DFT results

When a (10-17)-oriented surface of Ag1 La1 S1 Te1 in R-3m (Ag termination above La, from the bulk band edges) is calculated with r2SCAN+rVV10, the surface ionization energy is 4.71 eV.